DFT results

dolomite-type SrMg(CO₃)₂
functional: DD-r²SCANH with spin-orbit coupling
excess of the least direct gap over the band gap by DD-r2SCANH: 0.20 eV